First-principles data

## lanthanum silver nitride (La4Ag2N) in No. 11
r2SCAN meta-GGA results
energy above the convex hull: 71 meV/atom
atomization energy per atom: 4.30 eV atom⁻¹
electronic density of states at the Fermi level N(EF): 0.75 per eV per atom
γ_bare: 12.46 mJ/(mol K²)
density: 6.15 g/cm³

## cerium platinum silicide (Ce3Pt5Si) in No. 74
r2SCAN meta-GGA results
energy above the convex hull: 3 meV/atom
atomization energy per atom: 6.18 eV atom⁻¹
electronic density of states at the Fermi level N(EF): 1.07 per eV per atom
γ_bare: 22.77 mJ/(mol K²)
density: 13.12 g/cm³
spin-orbit-corrected formation energy per atom: -1.154 eV atom⁻¹

## Sr-Cu-In compound Sr3Cu2In3 in No. 12
r2SCAN meta-GGA results
energy above the convex hull: 49 meV/atom
atomization energy per atom: 2.92 eV atom⁻¹
electronic density of states at the Fermi level N(EF): 0.48 per eV per atom
γ_bare: 9.12 mJ/(mol K²)
density: 5.42 g/cm³

## ordered MgIn0.5Ga0.5 in No. 123
r2SCAN meta-GGA results
energy above the convex hull: 24 meV/atom
atomization energy per atom: 2.30 eV atom⁻¹
electronic density of states at the Fermi level N(EF): 0.36 per eV per atom
γ_bare: 1.70 mJ/(mol K²)
density: 4.70 g/cm³